Calculated properties

Compound, Symmetry, System, Theory, Result
TiMoN (titanium molybdenum nitride), I41md, under uniaxial strain of +1% in the [110] direction, DFT-r2SCAN, lattice parameter along the a axis 4.247 Å; c lattice constant 8.015 Å; density ρ 7.252 g/cm^3; avg. NN distance r_NN 2.066 Å; shortest Ti–neighbor distance in the first coordination shell 2.057 Å; longest Ti bond length in the first coordination shell 2.124 Å
PtPdTe2Se2(010), P21/c, film thickness 6.5 Å, DFT-HSE06, computed VBM–CBM gap 0.6 eV